r2SCAN run on HfAu2Zn8 (space group Immm) finished: bulk modulus = 96 GPa
r2SCAN run on Ga₃Fe₁₃ (space group Amm2, no. 38) finished: bulk modulus = 155 GPa
r2SCAN run on Co₃Fe (space group I4/mmm, no. 139) finished: bulk modulus = 201 GPa
r2SCAN+rVV10 run on Cu₂Bi₂SrO₄Te₂ (space group I4/mmm, no. 139) finished: bulk modulus = 44 GPa
r2SCAN run on Mo₅VTi₂ (space group I4/mmm, no. 139) finished: bulk modulus = 217 GPa
r2SCAN run on Al₄GaAgS₈ (space group P4̄2m, no. 111) finished: bulk modulus = 44 GPa
r2SCAN run on ordered Hf₀.₅Ti₀.₅N (space group P4/mmm, no. 123) finished: bulk modulus = 283 GPa
LDA run on Zr3Al (space group Pm-3m) finished: bulk modulus = 113 GPa
r2SCAN run on GaAuMg₂ (space group P2₁/m, no. 11) finished: bulk modulus = 67 GPa
r2SCAN run on Sn₂Pt₉Mg (space group P4/mmm, no. 123) finished: bulk modulus = 217 GPa
r2SCAN run on AgNaF₂ (space group P6₃/mmc, no. 194) finished: bulk modulus = 64 GPa
LDA+U run on VLuYAsO₈ (space group I4̄m2, no. 119) finished: bulk modulus = 156 GPa
MACE-MPA-0 (machine-learned potential) run on Sn₂PtBa (space group R3̄m, no. 166) finished: bulk modulus = 50 GPa
PET-OMat-S (machine-learned potential) run on La₄AsTe₃ (space group R3̄m, no. 166) finished: bulk modulus = 55 GPa
r2SCAN+U run on SrTi11O20 (space group P-1) finished: bulk modulus = 152 GPa
r2SCAN+rVV10 run on Ta₄N₅ (space group I4/m, no. 87) finished: bulk modulus = 319 GPa
r2SCAN+rVV10 run on GaLiGe₂Si₅As₂ (space group P2₁/m, no. 11) finished: bulk modulus = 64 GPa
r2SCAN+rVV10 run on SiTe (space group R3m) finished: bulk modulus = 43 GPa
r2SCAN run on Au₃Tb₃Sb₄ (space group I4̄3d, no. 220) finished: bulk modulus = 88 GPa
r2SCAN+rVV10 run on Sb3TeS2 (space group P-3m1) finished: bulk modulus = 35 GPa
OFR2 run on AlNb₄C₃ (space group P6₃/mmc, no. 194) finished: bulk modulus = 226 GPa
r2SCAN run on YRuSn2 (space group Cmcm) finished: bulk modulus = 108 GPa
PBEsol run on IrRu₂Hf₃ (space group P4/mmm, no. 123) finished: bulk modulus = 216 GPa
r2SCAN run on Ba3In2Al2 (space group C2/m) finished: bulk modulus = 28 GPa
r2SCAN run on Al2Ti5N3 (space group R-3m) finished: bulk modulus = 182 GPa
SevenNet-l3i5 (machine-learned potential) run on Ni₄TiMg (space group F4̄3m, no. 216) finished: bulk modulus = 180 GPa
r2SCAN run on MgTiIrGa (space group F-43m) finished: bulk modulus = 147 GPa
r2SCAN run on Pu2BeSi3 (space group Fmmm) finished: bulk modulus = 94 GPa
PBEsol run on NiCr2TiO6 (space group R3) finished: bulk modulus = 223 GPa
r2SCAN run on Be4Mo2CN4 (space group R3m) finished: bulk modulus = 271 GPa
r2SCAN+rVV10 run on Ba2MgAsP (space group Cmc21) finished: bulk modulus = 40 GPa
r2SCAN run on CdY₂S₄ (space group I4̄m2, no. 119) finished: bulk modulus = 79 GPa